Formula, Symmetry, Case, Method, Result
PdLa2Ca, No. 62, "(100)-oriented surface, 11.1 Å thin film", DFT-PBEsol, density of states within about 0.2 eV of the Fermi level 1.257 states/eV per atom
Ta4NbW, P4/mmm, -, DFT (r2SCAN), formation energy -0.03 eV/atom
AuNi2Ti3, No. 164, -, DFT (r2SCAN), largest spin moment within a sphere 0.97 μB
ZnGeAsP, No. 24, 600 K, DFT (r2SCAN), median free path (heat carriers) 130 nm; median speed (heat carriers) 2.8 km/s; median lifetime (heat carriers) 36 ps
AlRuNiMg, No. 216, -, DFT (r2SCAN), nearest neighbours (Mg–Ni) 2.58 Å; nearest neighbours (Mg–Ru) 2.58 Å; nearest neighbours (Ni–Al) 2.58 Å
Ti5BaN6, No. 129, -, DFT (r2SCAN), net magnetic moment 0.00 μB/atom
Ag2IrMg8, No. 71, -, DFT (r2SCAN), calculated band gap with spin-orbit coupling 0.00 eV
ZnIr3La2Sb4, No. 115, -, DFT (r2SCAN), mean Bader charge (La) 1.59 e; mean Bader charge (Ir) -1.28 e; mean Bader charge (Zn) 0.15 e; mean Bader charge (Sb) 0.12 e
Ge4SeS3, No. 6, "(103)-oriented surface, terminated by S (out of GeSeS), with Ge, Ge, half a plane of S and GeSeS beneath, from the bulk band edges", hybrid DFT (HSE06), surface electron affinity 3.95 eV
AlAg3S4, No. 25, -, PET-OMat-S (machine-learned potential), energy relative to the I-42m order 9.191 meV/atom
CrVP2, No. 164, -, DFT (r2SCAN), colour CIELAB (L*) 73; colour CIELAB (a*) 2; colour CIELAB (b*) 2; colour CIELAB (C*) 3
Ca6AsN2Br3, C2/m, -, DFT (r2SCAN), electron density of states mass 1.5 m_e; effective density of conduction states at 300 K 4.8e+19 per cm³; distance to the next conduction band 0.34 eV; hole mass 8.6 m_e; hole density of states mass 9.4 m_e; effective density of valence states at 300 K 7.2e+20 per cm³